Simulation summary

With r2SCAN, with a core hole, we obtain for orthorhombic AsGaN4Zn2 in Pmn21, #31 (element: N) an average N 1s core-electron binding energy (CEBE) in the core-hole approach of 396.22 eV and a maximum N 1s BE difference between sites of 0.19 eV.